Calculations on UNa3O4 (P2/c, #13) with r²SCAN+U yield a theoretical bandgap energy of 2.37 eV.
With r2SCAN, we obtain for Zn3Rb2O4 (C2/c, #15) a static k value of 9.5.
With HSE06, we obtain for H diffusing interstitially in cuprite red copper oxide (+1 charge state) a 3D migration energy barrier Em of 0.17 eV.
With r²SCAN+U, we obtain for MnPb2TeO6 (Fm-3m, #225) (remark: has imaginary modes; without LO-TO splitting) a highest optical phonon frequency at Γ of 692 1/cm.
With r²SCAN with spin–orbit coupling, we obtain for MgNaHSe (R-3m, #166) a spin-orbit-induced spin splitting in the valence band of 0.00 meV, a spin-splitting parameter α of the valence band of 0.00 eV Å, a conduction band spin-splitting energy of 0.00 meV and a spin-splitting coefficient αCB of 0.00 eV Å.
With r2SCAN, we obtain for Mn5Nb4Ti (P4/mmm, #123) a relative increase in electrical resistivity with temperature at 300 K of 0.39 % per K, an electrical resistivity at 77 K of 0.62 uOhm cm, a lowest 8 nm nanowire resistivity among the three axes at 300 K of 21 uOhm cm, a current-weighted MFP at 300 K of 26 nm, a transport relaxation time τtr (Drude model, 300 K) of 36 fs and a κe (Wiedemann–Franz, 300 K) of 120 W/(m K).
Calculations on Ga4MgY (P-6m2, #187) with r2SCAN yield a C11 of 109 GPa, a C12 of 85.6 GPa, a C13 of 35.2 GPa, a C33 of 101 GPa and a C44 of 64.7 GPa.
With PBEsol, we obtain for a (1 0 0) slab of Ni8Co4Mn (C2/m, #12) (7.8 Å thick film) a surface formation energy of 2.95 J/m2.